DFT results

Calculations on BaCo2Ge2 in Fddd with r²SCAN yield a resistivity–mean free path product along the worst axis of 46.3 ×10⁻¹⁶ Ω m².
With r²SCAN, we obtain for HfNbGaC in P-3m1 a resistivity–mean free path product along the worst axis of 26.1 ×10⁻¹⁶ Ω m².
Calculations on NiPt3Sn in Pnma with r²SCAN yield a resistivity–mean free path product along the worst axis of 26.0 ×10⁻¹⁶ Ω m² and a transport spin polarization of 55 %.
Calculations on MgCu8In3 in P3m1 with r²SCAN yield a resistivity–mean free path product along the worst axis of 25.2 ×10⁻¹⁶ Ω m².
Calculations on MnAu5Zn6 in Immm with r²SCAN yield a resistivity–mean free path product along the worst axis of 12.8 ×10⁻¹⁶ Ω m² and a transport spin polarization of 50 %.
Calculations on Be15 Hf2 Ni2 in R3̄m, No. 166 with r²SCAN yield a resistivity–mean free path product along the worst axis of 19.5 ×10⁻¹⁶ Ω m².
Calculations on B4 Cr2 Nb1 in Immm, No. 71 with r²SCAN yield a resistivity–mean free path product along the worst axis of 27.9 ×10⁻¹⁶ Ω m².
Calculations on Ag3 Ga2 In1 in Pmmn, No. 59 with r²SCAN yield a resistivity–mean free path product along the worst axis of 14.3 ×10⁻¹⁶ Ω m².
Calculations on Al3 La1 Rh2 in P6/mmm, No. 191 with r²SCAN yield a resistivity–mean free path product along the worst axis of 19.7 ×10⁻¹⁶ Ω m² and a transport spin polarization of 8 %.
With r²SCAN, we obtain for Fe4 Ge4 U3 in Immm, No. 71 a resistivity–mean free path product along the worst axis of 28.4 ×10⁻¹⁶ Ω m² and a transport spin polarization of 35 %.
With r2SCAN+rVV10, we obtain for As1 Au1 Se1 in Cm, No. 8 a resistivity–mean free path product along the worst axis of 106 ×10⁻¹⁶ Ω m².
Calculations on Hf1 N6 Np3 Zr2 in C2/m, No. 12 with r²SCAN yield a resistivity–mean free path product along the worst axis of 36.6 ×10⁻¹⁶ Ω m².
With r²SCAN, we obtain for Al4 Cu1 Pd5 in P4/mmm, No. 123 a resistivity–mean free path product along the worst axis of 13.0 ×10⁻¹⁶ Ω m².
Calculations on P3 Sc2 Zr1 in Pnma, No. 62 with r²SCAN yield a resistivity–mean free path product along the worst axis of 24.9 ×10⁻¹⁶ Ω m².
Calculations on Au3 Zn6 Zr1 in P2₁/m, No. 11 with r²SCAN yield a resistivity–mean free path product along the worst axis of 32.7 ×10⁻¹⁶ Ω m².
Calculations on La4 Sb1 Se2 Te1 in Imma, No. 74 with r2SCAN+rVV10 yield a resistivity–mean free path product along the worst axis of 31.7 ×10⁻¹⁶ Ω m².